{"formula": "delafossite CuInO2", "sg": "R-3m", "xc": "LDA", "second-order elastic constant C33 [GPa]": 376.5, "second-order elastic constant C44 [GPa]": 17.88, "Poisson's ratio (Hill)": 0.380, "polycrystalline longitudinal sound velocity [km/s]": 5.506, "polycrystalline transverse sound velocity [km/s]": 2.419, "θD from the mean sound velocity [K]": 344.3}
{"formula": "tetragonal B2NP", "sg": "P-4m2", "xc": "PBEsol", "second-order elastic constant C33 [GPa]": 504.7, "second-order elastic constant C44 [GPa]": 248.0, "Poisson's ratio (Hill)": 0.146, "Vickers hardness (empirical model) [GPa]": 32.39, "polycrystalline longitudinal sound velocity [km/s]": 12.69, "polycrystalline transverse sound velocity [km/s]": 8.172}
{"formula": "rhombohedral ordered Mg0.5Zn0.5Se", "sg": "R-3m", "case": "-1% (0001) biaxial strain", "xc": "PBEsol", "second-order elastic constant C33 [GPa]": 138.0, "second-order elastic constant C44 [GPa]": 36.72, "elastic strain energy [meV per atom]": 2.016, "average in-plane stress (σxx + σyy)/2 (tensile > 0) [GPa]": -1.533, "Poisson's ratio (Hill)": 0.278, "polycrystalline longitudinal sound velocity [km/s]": 4.920}
{"formula": "NbWCo6", "sg": "P-6m2", "xc": "PBEsol", "second-order elastic constant C33 [GPa]": 549.4, "second-order elastic constant C44 [GPa]": 129.8, "Poisson's ratio (Hill)": 0.284, "polycrystalline longitudinal sound velocity [km/s]": 6.473, "polycrystalline transverse sound velocity [km/s]": 3.557, "θD from the mean sound velocity [K]": 525.8}
{"formula": "rhombohedral germanium carbide", "sg": "R-3m", "xc": "PBEsol", "second-order elastic constant C33 [GPa]": 419.4, "second-order elastic constant C44 [GPa]": 97.75, "Poisson's ratio (Hill)": 0.180, "polycrystalline longitudinal sound velocity [km/s]": 7.711, "polycrystalline transverse sound velocity [km/s]": 4.818, "θD from the mean sound velocity [K]": 685.4}
{"formula": "tetragonal RuCoNiAl3", "sg": "P4mm", "xc": "PBEsol", "second-order elastic constant C33 [GPa]": 336.1, "second-order elastic constant C44 [GPa]": 127.0, "Poisson's ratio (Hill)": 0.259, "polycrystalline longitudinal sound velocity [km/s]": 7.033, "polycrystalline transverse sound velocity [km/s]": 4.013, "θD from the mean sound velocity [K]": 578.0}
{"formula": "tetragonal SnSi5", "sg": "I-4m2", "xc": "PBEsol", "second-order elastic constant C33 [GPa]": 131.9, "second-order elastic constant C44 [GPa]": 60.57, "Poisson's ratio (Hill)": 0.244, "Vickers hardness (empirical model) [GPa]": 7.600, "polycrystalline longitudinal sound velocity [km/s]": 6.770, "polycrystalline transverse sound velocity [km/s]": 3.942}
{"formula": "rhombohedral KO3Nb", "sg": "R3m", "xc": "PBEsol", "second-order elastic constant C33 [GPa]": 239.4, "second-order elastic constant C44 [GPa]": 36.89, "Poisson's ratio (Hill)": 0.337, "polycrystalline longitudinal sound velocity [km/s]": 6.529, "polycrystalline transverse sound velocity [km/s]": 3.235, "θD from the mean sound velocity [K]": 461.8}
{"formula": "tetragonal GaBAs2", "sg": "P-4m2", "xc": "PBEsol", "second-order elastic constant C33 [GPa]": 180.5, "second-order elastic constant C44 [GPa]": 80.46, "Poisson's ratio (Hill)": 0.217, "Vickers hardness (empirical model) [GPa]": 10.14, "polycrystalline longitudinal sound velocity [km/s]": 5.887, "polycrystalline transverse sound velocity [km/s]": 3.538}
{"formula": "rhombohedral ordered Sc0.5In0.5N", "sg": "R3m", "case": "+0.8% (0001) biaxial strain", "xc": "PBEsol", "second-order elastic constant C33 [GPa]": 216.7, "second-order elastic constant C44 [GPa]": 37.35, "elastic strain energy [meV per atom]": 1.547, "average in-plane stress (σxx + σyy)/2 (tensile > 0) [GPa]": 2.130, "Poisson's ratio (Hill)": 0.346, "polycrystalline longitudinal sound velocity [km/s]": 6.154}
{"formula": "ZrWC2", "sg": "P-6m2", "xc": "r2SCAN", "second-order elastic constant C33 [GPa]": 639.1, "second-order elastic constant C44 [GPa]": 107.5, "directionally averaged bare plasma frequency [eV]": 3.408, "free-carrier plasma energy in the ab plane [eV]": 2.862, "intraband plasma energy for polarisation parallel to the c axis [eV]": 4.297, "bulk resistivity × MFP, directional mean [10⁻¹⁶ Ω m²]": 26.66}
{"formula": "trigonal Hf2ZrCN2", "sg": "P3m1", "xc": "r2SCAN", "second-order elastic constant C33 [GPa]": 460.3, "second-order elastic constant C44 [GPa]": 193.0, "directionally averaged bare plasma frequency [eV]": 6.598, "free-carrier plasma energy in the ab plane [eV]": 6.882, "intraband plasma energy for polarisation parallel to the c axis [eV]": 5.992, "bulk resistivity × MFP, directional mean [10⁻¹⁶ Ω m²]": 10.08}